DFT results

Sc<sub>5</sub>Ti (#65) by r2SCAN -> average Bader volume of Sc 20.3 Å³, average Bader volume of Ti 39.2 Å³
Cs₄RbK₃H₈ (R-3m, #166) by r2SCAN+rVV10 -> average Bader volume of Cs 40.6 Å³, average Bader volume of Rb 31.1 Å³, average Bader volume of K 24.8 Å³, average Bader volume of H 20.4 Å³
PbMn(SO<sub>4</sub>)<sub>2</sub> (#96) by r2SCAN+U -> average Bader volume of Pb 20.8 Å³, average Bader volume of Mn 10.5 Å³, average Bader volume of S 3.5 Å³, average Bader volume of O 15.0 Å³
BaAu2BiSb (P4/nmm) by r2SCAN+rVV10 -> average Bader volume of Ba 27.5 Å³, average Bader volume of Au 26.9 Å³, average Bader volume of Bi 29.7 Å³, average Bader volume of Sb 25.9 Å³
Cs<sub>3</sub>YTa<sub>2</sub>O<sub>8</sub> (#164) by r2SCAN -> average Bader volume of Cs 34.9 Å³, average Bader volume of Y 12.7 Å³, average Bader volume of Ta 11.6 Å³, average Bader volume of O 18.6 Å³
TaS<sub>2</sub>Br (#63) by r2SCAN+rVV10 -> average Bader volume of Ta 11.7 Å³, average Bader volume of S 21.7 Å³, average Bader volume of Br 28.0 Å³
OsF<sub>7</sub> (#2) by r2SCAN+rVV10 -> average Bader volume of Os 8.3 Å³, average Bader volume of F 13.4 Å³
Zn<sub>2</sub>Mn<sub>3</sub>O<sub>8</sub> (#31) by r2SCAN+U -> average Bader volume of Zn 9.6 Å³, average Bader volume of Mn 6.7 Å³, average Bader volume of O 11.6 Å³
C16H11AgF2N3O2P (P-1) by r2SCAN+rVV10 -> average Bader volume of F 15.6 Å³
BaRhZnIn2 (P4/mmm) by r2SCAN -> average Bader volume of Ba 29.6 Å³, average Bader volume of Rh 23.1 Å³, average Bader volume of Zn 22.1 Å³, average Bader volume of In 28.2 Å³
Pt<sub>8</sub>Zn (#139) by r2SCAN -> average Bader volume of Pt 15.7 Å³, average Bader volume of Zn 9.5 Å³
Zr<sub>3</sub>NiPt<sub>2</sub>ZnGa<sub>2</sub> (#38) by r2SCAN -> average Bader volume of Zr 13.5 Å³, average Bader volume of Ni 15.5 Å³, average Bader volume of Pt 24.2 Å³, average Bader volume of Zn 15.0 Å³, average Bader volume of Ga 16.0 Å³